compound & case & method & Seebeck coefficient at 900 K (doping 1e+18 per cm³) [μV/K] & Seebeck coefficient at 900 K (doping 1e+19 per cm³) [μV/K] & Seebeck coefficient at 900 K (doping 1e+20 per cm³) [μV/K] & Seebeck coefficient at 900 K (doping 1e+21 per cm³) [μV/K] \\
\hline
calcite-type indium borate & holes & HSE06 + spin-orbit coupling & 838 & 640 & 441 & 244 \\